Within DFT (r2SCAN), Li$_3$Pd$_2$Bi$_2$ (space group P$\bar{4}$m2, No. 115) is found to have a magnetic moment of 0.00 μB per formula unit.
Mn$_2$GaC (space group C2/m, No. 12) was studied in DFT-PBEsol (remark: doubtful: it relaxed to a cell whose proportions differ from the given one's by over 8%; another spin order may be lower), where its net magnetic moment equals 3.38 μB/formula unit.
Within r2SCAN+rVV10, Ni$_8$Ga (space group I4/mmm, No. 139) is found to have a magnetic moment of 4.25 μB per formula unit.
Within DFT (r2SCAN), YHf$_{15}$N$_8$ (space group Imm2, No. 44) is found to have a total magnetic moment of 0.00 μB/formula unit.
Within DFT-PBEsol, Hf4CrFe3 (space group P4/mmm) (remark: another spin order may be lower) is found to have a total spin moment of 1.41 μB per formula unit.
Mn$_3$Cu$_4$Ge$_2$ (space group P$\bar{6}$2m, No. 189) was studied in hybrid DFT (HSE06), where its net magnetic moment equals 11.47 μB per formula unit.
Rh4Be3Al (space group Im-3m) was studied in DFT (r2SCAN), where its total magnetic moment equals 0.00 μB/formula unit.
Within TM, U$_2$Ir$_2$In (space group P4/mbm, No. 127) (remark: other calculations of this phase find no net moment) is found to have a magnetic moment of 2.7 μB per formula unit.
Ca$_4$Fe$_4$P$_4$C$_3$N (space group I4mm, No. 107) was studied in hybrid DFT (HSE06) (remark: another spin order may be lower), where its net magnetic moment equals 5.96 μB per formula unit.
Within DFT (r2SCAN), Ga$_{27}$As$_{25}$N$_2$ (space group P1, No. 1) is found to have a magnetic moment of 0.00 μB/formula unit.
Within DFT (r2SCAN), Y$_3$Zn$_4$Al$_7$ (space group C2/m, No. 12) is found to have a total magnetization per formula unit of 0.00 μB.
Within DFT (r2SCAN), ZnO2 (space group Pa-3) is found to have a net magnetic moment of 0.00 μB/formula unit.
KNdTe$_2$ (space group R$\bar{3}$m, No. 166) was studied in r2SCAN+rVV10 (remark: 4f moments left out), where its net magnetic moment equals 0.00 μB per formula unit.
Within DFT (r2SCAN), Li$_2$BeAlH$_6$ (space group P$\bar{3}$, No. 147) is found to have a total magnetic moment of 0.00 μB per formula unit.
Within hybrid DFT (HSE06), Sr4Ti4Ge5O22 (space group P21/c) is found to have a magnetic moment per formula unit of 0.00 μB.
ScAl2MoO6 (space group P-3m1) was studied in r2SCAN+U, where its total magnetic moment per formula unit equals 0.00 μB.
Within HSE06+D3, HfP$_2$S$_6$ (space group R3, No. 146) is found to have a magnetic moment per formula unit of 0.00 μB.
Within DFT (r2SCAN), M'-type gadolinium orthotantalate is found to have a total magnetic moment per formula unit of 0.00 μB.
Within r2SCAN+rVV10, Sr$_2$InO$_3$I (space group P4/nmm, No. 129) is found to have a total magnetization per formula unit of 0.00 μB.
Na$_5$Cr$_2$F$_{13}$ (space group C2/m, No. 12) was studied in DFT (r2SCAN) (remark: another spin order may be lower), where its magnetic moment per formula unit equals 4.0 μB.
Cs$_3$Ge$_3$BrCl$_8$ (space group Pmn2$_1$, No. 31) was studied in r2SCAN+rVV10, where its total spin moment equals 0.00 μB per formula unit.
Cu(NH3)2CO3 (space group P21/c) was studied in r2SCAN+rVV10, where its total magnetic moment equals 0.00 μB/formula unit.
Fe$_3$Cr$_5$S$_{12}$ (space group P1, No. 1) was studied in DFT (r2SCAN), where its magnetic moment per formula unit equals 10.0 μB.
Within DFT (r2SCAN), Tl$_3$TaS$_4$ (space group P$\bar{4}$3m, No. 215) is found to have a magnetic moment of 0.00 μB per formula unit.
Cs2NaCoCl6 (space group Fm-3m) was studied in r2SCAN+rVV10, where its total magnetic moment per formula unit equals 0.00 μB.
Mn$_2$CoMg (space group F$\bar{4}$3m, No. 216) was studied in DFT-PBEsol (remark: not the ground state), where its net magnetic moment equals 7.08 μB per formula unit.
Mn$_3$Fe$_3$SnGe (space group P$\bar{6}$m2, No. 187) was studied in DFT-PBE (remark: another spin order may be lower), where its net magnetic moment equals 10.86 μB per formula unit.
Al$_{24}$ZrGe$_4$TcO$_{48}$ (space group P2, No. 3) was studied in DFT (r2SCAN) (remark: the magnetic order is undecided), where its magnetic moment equals 3.00 μB/formula unit.
Within DFT (r2SCAN), Mg$_3$Rh$_2$H$_{12}$ (space group Pn$\bar{3}$, No. 201) is found to have a total spin moment of 0.00 μB/formula unit.
LaMn$_2$Ni$_3$ (space group Cmmm, No. 65) was studied in DFT (r2SCAN), where its total magnetic moment equals 0.00 μB/formula unit.
Within DFT-PBE, tetragonal PbVO$_3$ (remark: other calculations of this phase find no net moment) is found to have a total magnetic moment per formula unit of 1.00 μB.
Within DFT-PBE, LiMnCrF$_6$ (space group Immm, No. 71) is found to have a magnetic moment of 8.00 μB/formula unit.